Simulation summary

FeCu2SiS4 in Pmn21
functional: r2SCAN and HSE06
square of the largest thickness-shear coupling factor k: 0.6 %
maximum effective transverse piezoelectric stress constant of a clamped thin film: 0.23 C/m2
maximum energy harvesting figure of merit: 0.7 GPa

BaSiP2 in I-42d
functional: r2SCAN+rVV10 and r2SCAN
square of the largest thickness-shear coupling factor k: 3.8 %
maximum effective transverse piezoelectric stress constant of a clamped thin film: 0.71 C/m2
maximum energy harvesting figure of merit: 3.9 GPa

silver copper tantalum telluride (Ag2CuTaTe4) in P-42m
functional: r2SCAN+rVV10 and r2SCAN
square of the largest thickness-shear coupling factor k: 1.2 %
maximum effective transverse piezoelectric stress constant of a clamped thin film: 0.13 C/m2
maximum energy harvesting figure of merit: 0.24 GPa

magnesium beryllium telluride (MgBe2Te3) in Cc
functional: r2SCAN+rVV10 and r2SCAN
square of the largest thickness-shear coupling factor k: 0.1 %
maximum effective transverse piezoelectric stress constant of a clamped thin film: 0.06 C/m2
maximum energy harvesting figure of merit: 0.1 GPa

LaPdBi in F-43m
functional: r2SCAN+rVV10 and r2SCAN
square of the largest thickness-shear coupling factor k: 0.6 %
maximum effective transverse piezoelectric stress constant of a clamped thin film: 0.24 C/m2
maximum energy harvesting figure of merit: 0.31 GPa

CoLi2GeS4 in Pc
functional: r2SCAN and HSE06
square of the largest thickness-shear coupling factor k: 1.3 %
maximum effective transverse piezoelectric stress constant of a clamped thin film: 0.19 C/m2
maximum energy harvesting figure of merit: 0.56 GPa